Compound	Symmetry	Theory	Volume-normalized absorption cross section of a small nanosphere in water (400–700 nm) [μm²/μm³]	Volume-normalized absorption cross section of a small nanosphere in water (700–1350 nm) [μm²/μm³]
Mg4Pd2Sn3	C2/m, no. 12	r2SCAN	16	4.5
Au2BiSb3	R-3, no. 148	r2SCAN+rVV10	9.8	3.6
PaCo5P2	Immm, no. 71	r2SCAN	12	3.1
ScNi2Zn	Fm-3m	r2SCAN	22	6.4
Ti3NbC2	R-3m, no. 166	r2SCAN	17	5.6
TbOs2Si2	I4/mmm	r2SCAN	18	8.6
RuRh2Ga3	P-3m1	r2SCAN	15	7.9
VNiPt	Imm2	r2SCAN	7.1	3.1
WFeB2	Amm2, no. 38	r2SCAN	15	4.2
ScTi2TaC4	I4/mmm, no. 139	r2SCAN	13	6.2
RuRh2IrGa4	R-3m, no. 166	r2SCAN	15	7.0
ScZrCo2	P4/mmm, no. 123	r2SCAN	10	7.0
MnCoPt2	P4/mmm, no. 123	r2SCAN	11	4.0
La6BiAs5	C2/m, no. 12	r2SCAN+rVV10	10	4.6
LiCaGa4	P-6m2, no. 187	r2SCAN	11	4.7
BaMgGe	P4/nmm, no. 129	r2SCAN	11	1.7
Ca2PdAu6	P-3m1	r2SCAN	22	5.6
SrIr2SiAs	I4mm, no. 107	r2SCAN	17	5.4
Ca3Hf2ZrAs6	C2/m	r2SCAN	16	3.6
Ba2Ag3In4Ge	P-4m2, no. 115	r2SCAN	21	5.9
Ba2Pd3Si5	Ibam, no. 72	r2SCAN	22	7.4
Ca5ScAu6	Cmmm, no. 65	r2SCAN	36	5.7
HfZr8	I4/mmm, no. 139	r2SCAN	16	4.9
Ba5Ge3	P4/ncc, no. 130	r2SCAN	16	4.5
ScRuAuZn	Pmmm	r2SCAN	13	3.7
Mg3Pd4Zn	I4/mmm, no. 139	r2SCAN	31	3.4
LaIr12B6	R-3m	r2SCAN	11	4.0
PdAg3	Pm-3m, no. 221	r2SCAN	27	5.3
V5Mo4Pd	P4/mmm	r2SCAN	11	3.1
Rh5AuGa4	P4/mmm, no. 123	r2SCAN	16	5.9
La2Zn2Si3	Cmcm	r2SCAN	15	5.0
Zr3RuCu2	P4/mmm, no. 123	r2SCAN	17	5.3